Computed values

Q: What does EAM (force field) give for Fe7Co2Al3 intermetallic (space group C2/m)?
A: The Hill shear modulus is 71.84 GPa, the Young's modulus (Voigt–Reuss–Hill average) is 184.7 GPa, the energy difference ΔE with respect to the Immm arrangement having 67% dissimilar-atom pairs is -21.85 meV atom⁻¹, the Poisson's ratio νH in the Hill approximation is 0.285, the vL (polycrystal) is 6.025 km/s and the transverse acoustic velocity vT in polycrystalline form is 3.301 km/s.

Q: What does PET-OMat-S (machine-learned potential) give for C4Mo2NbSi (space group P3m1) (P3m1 order with 30% unlike pairs)?
A: The Hill shear modulus is 47.01 GPa, the Young's modulus (Voigt–Reuss–Hill average) is 130.7 GPa, the elastic stiffness coefficient c11 is 261.5 GPa, the elastic stiffness coefficient c12 is 133.9 GPa, the elastic stiffness coefficient c13 is 163.3 GPa and the elastic stiffness coefficient c33 is 379.7 GPa.

Task: estimate the Stillinger-Weber (force field) result for ZnHgSe2 (zinc mercury selenide) (space group Cm).
Answer: Hill shear modulus 22.47 GPa, Young's modulus (Voigt–Reuss–Hill average) 59.75 GPa, highest phonon frequency at q = 0 for the cell used in the calculation 318.2 1/cm, Poisson's ratio νH in the Hill approximation 0.329, vL (polycrystal) 3.564 km/s and transverse acoustic velocity vT in polycrystalline form 1.798 km/s

Q: What does DFT-r2SCAN give for YInHf2O7 (yttrium indium hafnium oxide) (space group Imma)?
A: The Hill shear modulus is 87.30 GPa, the Young's modulus (Voigt–Reuss–Hill average) is 225.2 GPa, the Poisson's ratio νH in the Hill approximation is 0.290, the vL (polycrystal) is 6.088 km/s and the transverse acoustic velocity vT in polycrystalline form is 3.313 km/s.